Computed values

## trigonal Ca-Cu-Cd compound Ca$_{3}$CuCd$_{5}$ (space group P$\bar{3}$m1)
DFT (PBEsol) results
theoretical E$_{gap}$: 0.0 eV

## rock-salt BaTe (space group Fm-3m), (110) surface, 4.9 Å film
HSEsol results
theoretical E$_{gap}$: 3.1 eV